Calculated properties

According to DFT-LDA, Pt3Mo (space group #59) has a cell volume of 118.2 Å³, a number of formula units Z of 2 and a volume per atom of 14.77 Å³.

At the MACE-MPA-0 (machine-learned potential) level, CsPuCO5 (space group P63/mmc) shows a volume of the unit cell of 291.9 Å³, a number of formula units Z of 2 and a volume per atom of 18.24 Å³.

At the GGA-PBEsol level, MnO (space group R-3m) shows a volume of the conventional unit cell (hexagonal axes) of 62.47 Å³ and a number of atoms in the cell of 6.

According to r²SCAN+rVV10, B2OS2 (space group #63) has a unit cell volume (20 atoms) of 360.6 Å³.

According to r²SCAN, SnRh3CaGe (space group #187) has a volume of the unit cell of 110.7 Å³ and a number of formula units Z of 1.

According to SOGGA, GaAl6Sb3As4 (space group C2/m) has a unit cell volume (28 atoms) of 561.3 Å³ and a volume per atom of 20.05 Å³.

At the mBEEF level, PdBaSi3 (space group #107) shows a cell volume V of 196.4 Å³ and a number of formula units Z of 2.

According to HSE, Mo2CrHg3B6P12 (space group P-62m) has a unit cell volume (Z = 1) of 348.5 Å³ and a volume per atom of 14.52 Å³.